Calculated properties

K2AuCrF6 (space group P-3m1); r2SCAN+U (remark: the magnetic order is undecided); net spin moment: 0.3 Bohr magnetons per atom
Ca3Au3PbAs2 (space group P-62m); r2SCAN; ΔE_f: -0.9 eV/atom